MgZn3Se2Te2 [Cmm2] | PBEsol | cell volume V 418.7 Å³ | number of formula units Z 2 | volume per atom 26.17 Å³
Na2BO2(OH) [Pnma] | r2SCAN | unit cell volume 291.8 Å³ | number of formula units Z 4
FeCoNi [P2/m] | MACE-MPA-0 (machine-learned potential) | conventional cell volume (Z = 2) 68.39 Å³
Sc4Ir2Pt [R-3m] | PET-MAD-S 1.6 (machine-learned potential) | unit-cell volume (hexagonal axes) 395.2 Å³ | number of atoms in the cell 21 | volume per atom 18.82 Å³
ZrCuAl [Imma] | EAM (force field) | cell volume V 197.1 Å³ | number of atoms in the cell 12
CsTlCl3 [Fm-3m] | rSCAN | conventional cell volume (Z = 8) 1387 Å³
SrTi3O6 [P4/mmm] | PBEsol | unit cell volume 113.6 Å³ | number of formula units Z 1
LaZn2Al2 [I4/mmm] | r2SCAN | unit cell volume (Z = 2) 196.8 Å³ | volume per atom 19.68 Å³
HoIrGa [Pnma] | r2SCAN | volume of the conventional unit cell 223.3 Å³ | number of formula units Z 4
face-centered cubic Co | r2SCAN | cell volume 43.41 Å³ | number of atoms in the cell 4
Ca4MgTe5 [Immm] | mBEEF | unit-cell volume 638.7 Å³ | number of atoms in the cell 20
Lu(SeO3)F [P2_1/m] | HSE06 | unit-cell volume 193.8 Å³ | number of formula units Z 2